Within r2SCAN, tetragonal TiAg2BeO4 [I-42m, No. 121] is found to have a unit cell volume (16 atoms) of 192.3 Å³ and a volume per atom of 12.02 Å³. Within r2SCAN, orthorhombic SnInCu2 [Amm2, No. 38] is found to have a unit cell volume of 142.2 Å³ and a number of formula units Z of 2. tetragonal Pd3IrLa2Ge4 [P4mm, No. 99] was studied in r2SCAN, where its unit cell volume equals 193.3 Å³ and its number of formula units Z equals 1. monoclinic IrCoTi8 [P21/m, No. 11] was studied in PBEsol, where its unit cell volume equals 302.4 Å³ and its number of atoms in the cell equals 20. Within HSE12s, tetragonal AlZnMg [I4mm, No. 107] is found to have a unit cell volume (6 atoms) of 106.6 Å³ and a volume per atom of 17.77 Å³. hcp Li [P63/mmc, No. 194] was studied in PET-OMAD-S (machine-learned potential), where its unit cell volume equals 40.51 Å³, its number of atoms in the cell equals 2 and its volume per atom equals 20.25 Å³. Within r2SCAN+rVV10, orthorhombic SnCu2SrSe4 [Ama2, No. 40] is found to have a unit cell volume of 786.6 Å³ and a number of atoms in the cell of 32. Within PBE, Mg3Hg2ZnTe6 [P3m1] is found to have a unit cell volume of 411.6 Å³ and a number of formula units Z of 1. β-PdCl2 was studied in r2SCAN+rVV10, where its unit cell volume (hexagonal axes) equals 1233 Å³ and its number of atoms in the cell equals 54. Within r2SCAN+rVV10, WPd4 [R-3m] is found to have a unit cell volume (hexagonal axes) of 222.9 Å³, a number of atoms in the cell of 15 and a volume per atom of 14.86 Å³. Within rev-vdW-DF2, trigonal InBNAs [P3m1, No. 156] is found to have a unit cell volume (Z = 2) of 119.3 Å³. Within PET-OMat-S+D3(BJ) (machine-learned potential), hexagonal SnSSe [P63mc, No. 186] is found to have a unit cell volume of 145.1 Å³ and a number of formula units Z of 2. tetragonal Hg4Au3 [I4/mmm, No. 139] was studied in r2SCAN, where its unit cell volume (Z = 2) equals 295.0 Å³ and its volume per atom equals 21.07 Å³. tetragonal Co3Mn [P4/mmm, No. 123] was studied in r2SCAN, where its unit cell volume equals 92.01 Å³ and its number of formula units Z equals 2. cubic AlP was studied in r2SCAN, where its unit cell volume equals 163.9 Å³ and its number of formula units Z equals 4. MgGd2Ni2 [P4/mbm] was studied in PBE+U, where its unit cell volume (10 atoms) equals 208.1 Å³ and its volume per atom equals 20.81 Å³. Within r2SCAN+rVV10, orthorhombic InNaTe2 [Ibam, No. 72] is found to have a unit cell volume of 495.2 Å³ and a number of formula units Z of 4. Within PET-OMat-S (machine-learned potential), rhombohedral ordered Mg0.5Zn0.5Se [R3m, No. 160] is found to have a unit cell volume (hexagonal axes) of 303.5 Å³ and a number of atoms in the cell of 12. tetragonal Mn3Li2Te4 [I-42m, No. 121] was studied in r2SCAN+rVV10, where its unit cell volume equals 513.4 Å³ and its number of atoms in the cell equals 18. Within PBE+D3(BJ), rhombohedral Bi2Te3 [R-3m, No. 166] is found to have a unit cell volume (hexagonal axes) of 501.4 Å³, a number of formula units Z of 3 and a volume per atom of 33.43 Å³. Within LAK, MoPt2-type Pt2V is found to have a unit cell volume of 91.02 Å³, a number of formula units Z of 2 and a volume per atom of 15.17 Å³. Within mBEEF, tetragonal Pd4ZrMg3 [P4/mmm, No. 123] is found to have a unit cell volume of 130.0 Å³ and a number of formula units Z of 1. orthorhombic Cu2Ac2O5 [Pmmm, No. 47] was studied in HSE06, where its unit cell volume equals 122.3 Å³, its number of formula units Z equals 1 and its volume per atom equals 13.59 Å³. Within r2SCAN, tetragonal Pt2Mg2Ba [I4/mmm, No. 139] is found to have a unit cell volume (Z = 2) of 227.4 Å³.